First-principles data

| Crystal | Space group | Functional | Lowest zone-centre optical mode frequency [cm-1] |
|---|---|---|---|
| LiNiCoF6 | P42nm | r2SCAN+U | 67 |